Simulation summary

NaInO2 in R-3m; r2SCAN meta-GGA; electron mass (in the ab plane) 0.29 m_e; electron mass (along c) 0.36 m_e
monoclinic Rb₃Ce₂AcS₆ in C2/m, no. 12; r²SCAN+rVV10; electron mass (at 2° from [101]) 5.3 m_e; electron mass (at 3° from [10−1]) 6.0 m_e; electron mass (along b) 6.0 m_e
triclinic Ca₂Co₃O₈ in P-1, no. 2; r²SCAN+U; electron mass (at 13° from [1−1−1]) 18 m_e; electron mass (at 23° from [111]) 28 m_e
monoclinic TbDyNBrCl₂ in C2/m, no. 12; r²SCAN+rVV10; electron mass (along b) 0.75 m_e; electron mass (along [10−1]) 1.1 m_e; electron mass (at 24° from the normal to the ab plane) 2.3 m_e
rhombohedral Bi₂TeI in R-3m, no. 166; r²SCAN+rVV10; electron mass (in the ab plane) 0.083 m_e; electron mass (along c) 0.44 m_e
orthorhombic CsBeScTe₃ in Cmcm, no. 63; r²SCAN+rVV10; electron mass (along a) 0.29 m_e; electron mass (along c) 1.5 m_e; electron mass (along b) 11 m_e
monoclinic Rb₆Au₂Br₃Cl in C2/m, no. 12; r²SCAN+rVV10; electron mass (along b) 0.58 m_e; electron mass (at 22° from the normal to the ab plane) 0.64 m_e; electron mass (along [10−1]) 1.5 m_e
orthorhombic CsRbCdBr₄ in Ama2, no. 40; r²SCAN+rVV10; electron mass (along c) 0.46 m_e; electron mass (along a) 0.48 m_e; electron mass (along b) 0.50 m_e
monoclinic CsPaBr₄ in C2/m, no. 12; r²SCAN+rVV10; electron mass (along c) 0.46 m_e; electron mass (along b) 2.2 m_e; electron mass (normal to the bc plane) 10 m_e
tetragonal TmAgTe₂; r²SCAN+rVV10; electron mass (in the ab plane) 0.93 m_e; electron mass (along c) 0.27 m_e
SrEu(OH)2Br2 in Cm; r2SCAN meta-GGA; electron mass (along b) 0.31 m_e; electron mass (at 7° from [10−1]) 0.38 m_e; electron mass (at 20° from [101]) 0.46 m_e
Cu2CdCl4 in P-42m; r2SCAN meta-GGA; electron mass (in the ab plane) 0.37 m_e; electron mass (along c) 0.38 m_e
trigonal Ba₃Ge₆O₁₂N₂ in P-3, no. 147; r2SCAN meta-GGA; electron mass (in the ab plane) 0.41 m_e; electron mass (along c) 0.46 m_e
rhombohedral Na₂Li₆PtO₆ in R-3, no. 148; r2SCAN meta-GGA; electron mass (in the ab plane) 3.6 m_e; electron mass (along c) 2.5 m_e
orthorhombic Al₅P₃Se₃ in Pmm2, no. 25; r2SCAN meta-GGA; electron mass (along c) 0.35 m_e; electron mass (along b) 0.42 m_e; electron mass (along a) 0.48 m_e
SrCa3Mn3TiO12 in Amm2; r²SCAN+U; electron mass (along a) 0.25 m_e; electron mass (along c) 0.66 m_e; electron mass (along b) 0.66 m_e
CdCrO4 in Cmcm; r2SCAN meta-GGA; electron mass (along b) 1.7 m_e; electron mass (along c) 2.3 m_e; electron mass (along a) 7.6 m_e
monoclinic Sr₃Ge₂As₄ in P2₁/c, no. 14; r²SCAN+rVV10; electron mass (at 18° from the normal to the bc plane) 0.40 m_e; electron mass (at 18° from c) 0.66 m_e; electron mass (along b) 4.4 m_e
Sr2CoSbO6 in P21/c; r²SCAN+U; electron mass (at 2° from the normal to the ab plane) 5.4 m_e; electron mass (along b) 24 m_e; electron mass (at 2° from a) 32 m_e
KBiP2S7 in P21/c; r²SCAN+rVV10; electron mass (at 8° from the normal to the ab plane) 0.83 m_e; electron mass (along b) 1.8 m_e; electron mass (at 8° from a) 3.1 m_e
orthorhombic CsCdPuTe₃ in Cmcm, no. 63; r²SCAN+rVV10; electron mass (along c) 2.0 m_e; electron mass (along a) 6.7 m_e
orthorhombic RbLuMnS₃ in Cmcm, no. 63; r²SCAN+rVV10; electron mass (along c) 1.9 m_e; electron mass (along a) 2.3 m_e; electron mass (along b) 20 m_e
monoclinic RbLiZrS₃ in P2₁/m, no. 11; r2SCAN meta-GGA; electron mass (along b) 0.42 m_e; electron mass (along a) 3.4 m_e
C16H22La2O14P4 in P-1; r²SCAN+rVV10; electron mass (at 2° from a) 1.5 m_e; electron mass (at 14° from b) 18 m_e
rhombohedral KAg₂YBr₆ in R3, no. 146; r²SCAN+rVV10; electron mass (in the ab plane) 0.39 m_e; electron mass (along c) 0.38 m_e
anti-Ruddlesden-Popper Ba4Sb2O in I4/mmm; r²SCAN+rVV10; electron mass (in the ab plane) 0.19 m_e; electron mass (along c) 0.84 m_e
monoclinic C₁₂H₁₃N₃O₆ in P2₁, no. 4; r²SCAN+rVV10; electron mass (along b) 7.0 m_e; electron mass (along a) 20 m_e
monoclinic Rb₃Pb₂PaS₆ in C2/m, no. 12; r²SCAN+rVV10; electron mass (along a) 43 m_e
orthorhombic AlPSe₂S₂ in P222, no. 16; r²SCAN+rVV10; electron mass (along a) 1.0 m_e; electron mass (along b) 1.2 m_e; electron mass (along c) 3.9 m_e
C12H14N4S2 in P-1; r²SCAN+rVV10; electron mass (at 2° from a) 1.4 m_e; electron mass (at 3° from the normal to the ab plane) 12 m_e
orthorhombic Na₂Pb₂(CO₃)₃ in Amm2, no. 38; r2SCAN meta-GGA; electron mass (along a) 0.47 m_e; electron mass (along b) 0.81 m_e; electron mass (along c) 0.90 m_e
monoclinic CuScS₂ in P2/m, no. 10; r2SCAN meta-GGA; electron mass (at 19° from [10−1]) 0.38 m_e; electron mass (at 15° from [101]) 0.58 m_e; electron mass (along b) 0.84 m_e